| formula | space group | method | remark | formation energy [eV atom⁻¹] |
|---|---|---|---|---|
| Ac3 Al2 Ni1 O9 | P-3m1 | r2SCAN+U | - | -3.25 |
| Ge2 Sr1 Zn2 | C2/m | SCAN | doubtful: it includes the strain energy of another functional's geometry | -0.41 |
| Cu2 Na1 S4 Sb1 | I-42m | HSE06 hybrid DFT | doubtful: it includes the strain energy of another functional's geometry | -0.47 |
| Mg2Si2AsP3 | C2 | r2SCAN meta-GGA | - | -0.50 |